1. MoSb2Se(102) (space group P2_1/c): r²SCAN+rVV10 surface energy γ 0.59 J m-2
2. FrMoBr6 (space group C2/c): r²SCAN+U+rVV10 valence band effective density of states N_v at 300 K 5.4e+19 cm^-3, spacing between the uppermost valence band and the next one of like spin 0.07 eV, absolute energy difference between the majority- and minority-spin VBMs 0.27 eV
3. La5FeRe3O16 (space group P-1): r²SCAN+SOC MAE density 1.52 MJ/m³, E_MAE 1.5 meV per magnetic atom, magnetic polarization J (spin only) 0.07 T
4. Mo3Zr2Si4 (space group P2_1/c): r2SCAN product of resistivity and electron mean free path along the least favourable axis 21.3 ×10⁻¹⁶ Ω m²
5. GdRbF4 (space group P4/mmm): r2SCAN ab-plane effective electron mass 19 m₀
6. YbLaSe3 (space group Cmcm): r²SCAN+rVV10 interband contribution to ε_2 at 0.5 eV 22, interband contribution to ε_2 at 0.75 eV 7.6, interband contribution to ε_2 at 1 eV 2.8, interband contribution to ε_2 at 1.25 eV 3.1, interband contribution to ε_2 at 1.5 eV 1.8, interband contribution to ε_2 at 2 eV 1.5
7. Sn6Te5Se (space group C2/m): r²SCAN+rVV10 44 component of the elastic stiffness tensor in Voigt notation 50.1 GPa, 55 component of the elastic stiffness tensor in Voigt notation 50.1 GPa, 66 component of the elastic stiffness tensor in Voigt notation 33.7 GPa, 15 component of the elastic stiffness tensor in Voigt notation -23.1 GPa, 25 component of the elastic stiffness tensor in Voigt notation 23.2 GPa, 35 component of the elastic stiffness tensor in Voigt notation -0.2 GPa
8. Ir6NbTi5 (space group Immm): r2SCAN bulk modulus B 250 GPa
9. Rh2ZrSi2 (space group I4/mmm): r2SCAN avg. Bader vol. (Zr) 14.3 Å3, avg. Bader vol. (Rh) 17.8 Å3, avg. Bader vol. (Si) 13.1 Å3
10. SrNiF6(10-10) covered by BaSe3(100): r²SCAN+rVV10 with HSE06 band edges valence band offset (film relative to the substrate) 2.80 eV, conduction band offset (film relative to the substrate) 0.82 eV
11. ordered Ge0.75Si0.25O2 (space group P3_221), 300 K: r2SCAN 3rd-order/2nd-order force ratio in percent for thermal displacements with classical statistics 14, percent 4-phonon contribution to τ⁻¹ of heat-carrying phonons 24, off-diagonal contribution to lattice thermal conductivity in percent 10
12. Kr (space group Im-3m): HSE06+D3 cell parameter a 4.836 Å, density ρ 2.461 g/cm3, average nearest-neighbor distance 4.188 Å; vs expt.: Kr (solid, Fm-3m): density 2.8 g/cm³ (solid)